Within r²SCAN, MoFeP in P-62m is found to have a magnetization M of 0.00 μB/atom.

Within v2-sregTM, cubic MnIrCoPb in F-43m, #216 (at 12 GPa) is found to have a magnetization M of 1.26 μB/atom.

Within r²SCAN+rVV10, trigonal Hg₃Ge₄ in P-3m1, #164 is found to have a magnetization M of 0.00 μB/atom.

Within r²SCAN, AgCuCdSnSe4 in I-4 is found to have a magnetization M of 0.00 μB/atom.

Within HSE, monoclinic Sc₂TiO₅ in P2₁/c, #14 is found to have a magnetization M of 0.00 μB/atom.

orthorhombic La₃Ti₄O₁₂ in Pmm2, #25 was studied in r²SCAN, where its magnetization M equals 0.00 μB/atom.

Within GGA-PBEsol, hexagonal CaNbB₄ in P6/mmm, #191 is found to have a magnetization M of 0.00 μB/atom.

Within MS0, tetragonal Ca₂VInAl₂S₈ in P-42m, #111 is found to have a magnetization M of 0.14 μB/atom.

double perovskite La₂CoIrO₆ was studied in r²SCAN+U, where its magnetization M equals 0.40 μB/atom.

trigonal AcNiRhO₆ in P312, #149 was studied in r²SCAN+U, where its magnetization M equals 0.00 μB/atom.

triclinic NaMnBr₅ in P-1, #2 was studied in r²SCAN+U+rVV10, where its magnetization M equals 0.43 μB/atom.

orthorhombic FeB in Pnma, #62 (on the lattice of VB) was studied in r²SCAN, where its magnetization M equals 1.16 μB/atom. Experimentally, unstrained FeB (FeB type, Pnma) has a saturation moment per atom of 0.56 μB (bulk magnetic measurements).

PdBi in P21/c was studied in r²SCAN, where its magnetization M equals 0.00 μB/atom.

rhombohedral MnAlBSnO₆ in R3, #146 (on the lattice of HgAlBSnO6) was studied in LDA, where its magnetization M equals 0.50 μB/atom.

tetragonal TiRh was studied in r²SCAN0 (remark: in its own antiferromagnetic order), where its magnetization M equals 0.00 μB/atom.

Within r²SCAN+rVV10, tetragonal Ag₂MgGeO₄ in I-4, #82 is found to have a magnetization M of 0.00 μB/atom.

Within r²SCAN, orthorhombic Cr₅C₂Se in Cmmm, #65 is found to have a magnetization M of 0.14 μB/atom.

cubic VRu₂Si in Fm-3m, #225 (at 10 GPa) was studied in GGA-PBEsol (remark: not the ground state), where its magnetization M equals 0.18 μB/atom.

Within HSE, monoclinic VB₂O₄ in C2/c, #15 is found to have a magnetization M of 0.00 μB/atom.

Within WC, FePt6Ni in P4/mmm (-2% biaxial strain in the (001) plane) is found to have a magnetization M of 0.59 μB/atom.

Within r²SCAN, Ba3Sb2O8 in R-3m is found to have a magnetization M of 0.00 μB/atom.

A (10-10) surface slab of Mn₂AlO₆ (about 8 Å thick (on the ordered crystal's own axes)) was studied in EV93, where its magnetization M equals 0.56 μB/atom.

Within r²SCAN, rhombohedral Ti₃W₄C₇ in R3, #146 is found to have a magnetization M of 0.00 μB/atom.

Sc(C2H3O3N2)(OH)F in Cc was studied in HSE, where its magnetization M equals 0.00 μB/atom.

tetragonal Pt₂CoAl₃ in P4/mmm, #123 (on the lattice of Rh2CoAl3) was studied in r²SCAN, where its magnetization M equals 0.18 μB/atom.

Within r²SCAN, tetragonal Rh₅Pt₄ in I4/mmm, #139 is found to have a magnetization M of 0.36 μB/atom.

trigonal Ti₂TaV₃C₄ in P-3m1, #164 was studied in PBEsol+SOC, where its magnetization M equals 0.19 μB/atom.

Within r²SCAN, orthorhombic Y₂CoAs in Amm2, #38 is found to have a magnetization M of 0.00 μB/atom.

Within rev-vdW-DF2, trigonal SnMoO₂ in P3m1, #156 is found to have a magnetization M of 0.00 μB/atom.

Within r²SCAN+U+rVV10, TlFeCl3 in C2/m is found to have a magnetization M of 0.00 μB/atom.

tetragonal TmBi₂O₄Br in P4/mmm, #123 was studied in PBEsol+U, where its magnetization M equals 0.25 μB/atom.

tetragonal Ni₃Au₄ in I4/mmm, #139 was studied in GGA-PBEsol, where its magnetization M equals 0.14 μB/atom.